{"formula": "zinc gallate spinel", "xc": "HSE", "formation energy [eV/atom]": -1.9}
{"formula": "LaAu2Al2", "sg": "I4/mmm", "xc": "GGA-PBEsol", "formation energy [eV/atom]": -0.8}